| Formula | Space group | System | Functional | Remark | Result |
|---|---|---|---|---|---|
| defect chalcopyrite ZnAl₂Se₄ | - | aluminum-on-zinc antisite defect, optimal growth conditions for forming the defect | r2SCAN with HSE06 band edges | further charges may be stable | defect formation energy with E_F halfway between the VBM and CBM -0.38 eV |
| Ga₅P₃Se₃ | Pmm2, No. 25 | - | MACE-MPA-0 (machine-learned potential) | - | bulk modulus B 53 GPa |